Simulation summary

r2SCAN run on Fe2Se3 (P-3m1, #164) finished: largest local moment = 3.53 μ_B, saturation magnetisation μ_0M_s = 0.26 T, magnitude of the spin polarization at the Fermi level = 63 %
r2SCAN run on Mg2RhIn5 (P4/mmm) (remark: the magnetic order is undecided) finished: largest local moment = 0.22 μ_B, saturation magnetisation μ_0M_s = 0.01 T, magnitude of the spin polarization at the Fermi level = 5 %, energy change from FM to the most stable non-FM ordering = 1 meV per magnetic atom